r2SCAN gives Zn2Si2SbAs3 (C2, no. 5) a C_v(50 K) of 52.8 J/(mol K), a C_v(100 K) of 109.6 J/(mol K), a C_v(200 K) of 163.2 J/(mol K), a C_v(298 K) of 180.8 J/(mol K), a C_v(600 K) of 194.4 J/(mol K) and a C_v(1000 K) of 197.6 J/(mol K). r²SCAN+rVV10 gives SrThP2S8 (P42/mbc, no. 135) a C_v(50 K) of 73 J/(mol K), a C_v(100 K) of 149 J/(mol K), a C_v(200 K) of 226 J/(mol K), a C_v(298 K) of 258 J/(mol K), a C_v(600 K) of 287 J/(mol K) and a C_v(1000 K) of 295 J/(mol K). r²SCAN+rVV10 predicts that layered double perovskite Cs4Bi2CdCl12 has a C_v(50 K) of 270 J/(mol K), a C_v(100 K) of 378 J/(mol K), a C_v(200 K) of 443 J/(mol K), a C_v(298 K) of 458 J/(mol K), a C_v(600 K) of 469 J/(mol K) and a C_v(1000 K) of 473 J/(mol K). r²SCAN+rVV10 predicts that Mo2SeS3 (P3m1) has a C_v(50 K) of 17.4 J/(mol K), a C_v(100 K) of 55.8 J/(mol K), a C_v(200 K) of 108.0 J/(mol K), a C_v(298 K) of 127.8 J/(mol K), a C_v(600 K) of 144.0 J/(mol K) and a C_v(1000 K) of 147.6 J/(mol K). r²SCAN+rVV10 gives MgTe (Pmmn, no. 59) a C_v(50 K) of 19.4 J/(mol K), a C_v(100 K) of 32.6 J/(mol K), a C_v(200 K) of 43.6 J/(mol K), a C_v(298 K) of 46.8 J/(mol K), a C_v(600 K) of 49.2 J/(mol K) and a C_v(1000 K) of 49.6 J/(mol K). r2SCAN predicts that A15 Mo3Si has a C_v(50 K) of 11.6 J/(mol K), a C_v(100 K) of 45.6 J/(mol K), a C_v(200 K) of 78.8 J/(mol K), a C_v(298 K) of 89.6 J/(mol K), a C_v(600 K) of 97.2 J/(mol K) and a C_v(1000 K) of 98.8 J/(mol K). Experimentally, it has a heat capacity of 22.219 cal/(mol K) (298 K). r²SCAN+U predicts that MgVSi2O6 (C2/c) has a C_v(50 K) of 13 J/(mol K), a C_v(100 K) of 52 J/(mol K), a C_v(200 K) of 121 J/(mol K), a C_v(298 K) of 163 J/(mol K), a C_v(600 K) of 217 J/(mol K) and a C_v(1000 K) of 236 J/(mol K). r2SCAN gives Ba2Cu(PO4)2 (C2/m) a C_v(50 K) of 52 J/(mol K), a C_v(100 K) of 114 J/(mol K), a C_v(200 K) of 185 J/(mol K), a C_v(298 K) of 228 J/(mol K), a C_v(600 K) of 286 J/(mol K) and a C_v(1000 K) of 309 J/(mol K). r²SCAN+rVV10 gives SrYAgSe3 (P21/m) a C_v(50 K) of 63.0 J/(mol K), a C_v(100 K) of 114.0 J/(mol K), a C_v(200 K) of 139.2 J/(mol K), a C_v(298 K) of 144.6 J/(mol K), a C_v(600 K) of 148.2 J/(mol K) and a C_v(1000 K) of 149.4 J/(mol K). r²SCAN+rVV10 predicts that RbNaS (P4/nmm, no. 129) has a C_v(50 K) of 28.5 J/(mol K), a C_v(100 K) of 52.8 J/(mol K), a C_v(200 K) of 67.8 J/(mol K), a C_v(298 K) of 71.4 J/(mol K), a C_v(600 K) of 74.1 J/(mol K) and a C_v(1000 K) of 74.4 J/(mol K). r²SCAN+U gives HfVO4 (P2/c, no. 13) a C_v(50 K) of 12.0 J/(mol K), a C_v(100 K) of 37.8 J/(mol K), a C_v(200 K) of 83.4 J/(mol K), a C_v(298 K) of 109.2 J/(mol K), a C_v(600 K) of 136.8 J/(mol K) and a C_v(1000 K) of 144.6 J/(mol K). r²SCAN+rVV10 gives LaY3Se6 (P21/m) a C_v(50 K) of 91 J/(mol K), a C_v(100 K) of 181 J/(mol K), a C_v(200 K) of 229 J/(mol K), a C_v(298 K) of 240 J/(mol K), a C_v(600 K) of 247 J/(mol K) and a C_v(1000 K) of 249 J/(mol K).